DFT results

According to r2SCAN, HfMoN₂ in Pnma, #62 has a unit-cell volume of 173.4 Å³, a number of formula units Z of 4 and a volume per atom of 10.84 Å³.
At the PBEsol level, MgO₆Ta₂ in Amm2, #38 shows a unit-cell volume (18 atoms) of 308.0 Å³.
According to OFR2, AuNbRh in I4mm, #107 has a unit-cell volume of 96.76 Å³ and a number of atoms in the cell of 6.
According to r²SCAN+U, beta-B₄CoO₇ has a unit-cell volume (Z = 4) of 363.8 Å³.
At the PBE+D3(BJ) level, 4H-SnS2 in P63mc shows a unit-cell volume of 135.8 Å³ and a number of atoms in the cell of 6.
At the PET-OMat-S (machine-learned potential) level, AuCrO₂ in C2/m, #12 (remark: doubtful: it relaxed to a cell whose proportions differ from the given one's by over 8%) shows a unit-cell volume of 100.9 Å³ and a number of atoms in the cell of 8.
At the HSE06+D3 level, zinc-blende AlP in F-43m, #216 shows a unit-cell volume of 159.2 Å³ and a number of atoms in the cell of 8.
According to r²SCAN+rVV10, OSb₂Se₂ in C2/m, #12 has a unit-cell volume (20 atoms) of 478.2 Å³ and a volume per atom of 23.91 Å³.
According to PBE+D3(BJ), ScNbSe4 in P-6m2 has a unit-cell volume (6 atoms) of 133.4 Å³ and a volume per atom of 22.23 Å³.
According to r²SCANh, SnHgS2 in P3m1 has a unit-cell volume (Z = 1) of 112.4 Å³.
According to HSE06, SrHg3Ga in I4mm has a unit-cell volume (10 atoms) of 257.1 Å³.
At the vdW-DF3-opt1 level, AsCs₂F₆Rb in Fm-3m, #225 shows a unit-cell volume of 819.1 Å³ and a number of atoms in the cell of 40.